rev-vdW-DF2 run on Ga2TeSe (P-6m2) finished: unit cell volume = 223.0 Å³, number of atoms in the cell = 8, volume per atom = 27.87 Å³
SevenNet-0 (machine-learned potential) run on HoSF (P4/nmm) finished: unit cell volume (6 atoms) = 97.09 Å³
DFT-r2SCAN run on LuFe4Ge2 (P42/mnm) finished: unit-cell volume (14 atoms) = 207.3 Å³
DFT-r2SCAN run on RhGaSn (F-43m) finished: unit cell volume = 227.4 Å³, number of formula units Z = 4, volume per atom = 18.95 Å³
HISS run on InBiO4 (P2/c) finished: unit cell volume = 151.5 Å³, number of formula units Z = 2, volume per atom = 12.63 Å³
DFT-PBE run on CoPt (Pm-3m) finished: volume of the unit cell (2 atoms) = 27.45 Å³, volume per atom = 13.73 Å³
DFT-r2SCAN run on fcc Sn finished: cell volume V = 108.8 Å³, number of atoms in the cell = 4
SCAN run on KAsCO (R3m) finished: conventional cell volume (hexagonal axes, 12 atoms) = 323.0 Å³, volume per atom = 26.92 Å³
r2SCAN+rVV10 run on GaIrSe3 (Pnma) finished: conventional cell volume = 478.6 Å³, number of atoms in the cell = 20, volume per atom = 23.93 Å³
DFT-r2SCAN run on MgAg2SiS4 (I-42m) finished: conventional cell volume (16 atoms) = 347.0 Å³, volume per atom = 21.69 Å³
DFT-r2SCAN run on beta-CdP2O6 finished: cell volume V (36 atoms) = 469.4 Å³, volume per atom = 13.04 Å³
DFT-PBEsol run on YZnSbO (P4/nmm) finished: unit cell volume = 151.5 Å³, number of atoms in the cell = 8
DFT-PBE run on Si-XII finished: cell volume (hexagonal axes, 24 atoms) = 438.9 Å³
PET-MAD-S 1.6 (machine-learned potential) run on LaCN2F (Cmcm) finished: unit cell volume = 267.1 Å³, number of formula units Z = 4, volume per atom = 13.36 Å³
DFT-r2SCAN run on ScAgS2 (P-421m) finished: unit-cell volume = 154.8 Å³, number of formula units Z = 2, volume per atom = 19.36 Å³
r2SCAN+U run on Cu3Ta7O19 (P21/m) finished: unit cell volume (Z = 2) = 682.1 Å³, volume per atom = 11.76 Å³
DFT-r2SCAN run on SrScHO2 (P4/mbm) finished: cell volume V (Z = 2) = 129.9 Å³, volume per atom = 12.99 Å³
DFT-PBEsol run on CoNi3Ge2Si2 (Pm) finished: unit cell volume (Z = 1) = 98.79 Å³
DFT-r2SCAN run on Ni2GaGe3 (C2221) finished: cell volume V (24 atoms) = 348.0 Å³
DFT-PBEsol run on Sr4PbS5 (I4/mmm) finished: unit cell volume = 528.6 Å³, number of formula units Z = 2
DFT-PBEsol run on Sc2TaN3O (Immm) finished: cell volume V = 174.6 Å³, number of formula units Z = 2, volume per atom = 12.47 Å³
SevenNet-0 (machine-learned potential) run on Pt2BeGa (Fm-3m) finished: conventional cell volume = 215.3 Å³, number of formula units Z = 4, volume per atom = 13.46 Å³
SevenNet-0 (machine-learned potential) run on Zr2Se (P63/mmc) finished: cell volume = 131.4 Å³, number of formula units Z = 2
MACE-MPA-0 (machine-learned potential) run on orthorhombic NiGe finished: cell volume V = 109.7 Å³, number of atoms in the cell = 8
r2SCAN+rVV10 run on BaCd2P2 (P-3m1) finished: conventional cell volume = 126.7 Å³, number of formula units Z = 1
DFT-PBEsol run on rock-salt HfC finished: conventional cell volume = 98.38 Å³, number of formula units Z = 4, volume per atom = 12.30 Å³
PET-OMat-S (machine-learned potential) run on Ca2Rh (Fm-3m) finished: unit-cell volume (12 atoms) = 333.2 Å³
optPBE-vdW run on CuNiSn4 (R-3m) finished: unit cell volume (hexagonal axes) = 400.7 Å³, number of atoms in the cell = 18, volume per atom = 22.26 Å³
MACE-MPA-0 (machine-learned potential) run on CaAg2GeSSe3 (P1) finished: volume of the conventional unit cell (8 atoms) = 198.5 Å³
vdW-DF2 run on CoS2 (Pa-3) finished: unit cell volume (12 atoms) = 190.0 Å³
DFT-r2SCAN run on Y2Rh3Zn (R-3m) finished: unit cell volume (hexagonal axes, Z = 3) = 316.8 Å³
DFT-r2SCAN run on HoHg (Pm-3m) finished: cell volume (2 atoms) = 49.50 Å³